DFT-r2SCAN predicts that Sr₂Mg₂Al₁₅ (No. 166) has a mean atomic volume of 19.4 Å³/atom.
r2SCANh gives RbHTe (No. 11) a calculated band-gap energy of 3.47 eV.
DFT-r2SCAN gives Ca₂Ge₃O₈ (No. 12) a mean atomic volume of 11.6 Å³/atom.
DFT-PBEsol predicts that V₃BO (No. 63) has a magnetization M of 0.00 μ_B/atom.
r2SCAN+rVV10 predicts that CsK₂PtO₂ (No. 58) has an average Bader volume of Cs of 35.0 Å3, an average Bader volume of K of 19.7 Å3, an average Bader volume of Pt of 33.2 Å3 and an average Bader volume of O of 16.9 Å3.
HSE06@PBE predicts that the (001) surface of rock-salt NaCl (Fm-3m) (5.6 Å film) has a calculated band-gap energy of 6.40 eV. In the lab, bulk NaCl (NaCl type, Fm-3m) shows a band gap of 8.5 eV.
r2SCAN+rVV10 gives MgGeAs₂ (No. 122) a hydrogenic donor binding energy of 10.4 meV, an a_B* of a hydrogen-like donor of 57.9 Å and a static relative permittivity ε_r screening a point charge of 12.0.
r2SCAN+SOC gives Sc3InGaN5 (Imm2) (remark: doubtful) a m_e* of 0.84 m₀.
DFT (LDA) gives TiWPtAl₃ (No. 38) a density of states within about 0.2 eV of the Fermi energy of 0.368 states/eV per atom.
DFT-r2SCAN predicts that HfTiRhIr (No. 216) has a reflectivity (450 nm) of 40 %, a reflectivity (550 nm) of 33 %, a reflectivity (633 nm) of 40 % and a reflectivity (650 nm) of 42 %.
DFT-r2SCAN gives CrAu8Al2 (C2/m) a maximum ρλ over the transport axes of 15.9 ×10⁻¹⁶ Ω m² and a degree of transport spin polarisation of 7 %.
DFT-r2SCAN gives KAgZrSeS₂ (No. 11) an rms displacement of K along the a axis at 298 K of 0.155 Å, a r.m.s. amplitude of vibration of potassium parallel to the b axis at 298 K of 0.132 Å, a u_rms,∥c(K, 298 K) of 0.168 Å, an rms displacement of Ag along the a axis at 298 K of 0.166 Å, a r.m.s. amplitude of vibration of silver parallel to the b axis at 298 K of 0.121 Å and a u_rms,∥c(Ag, 298 K) of 0.133 Å.